formula, source, heat of fusion [eV/atom]
Cl (Cl2 molecular), measured, 0.033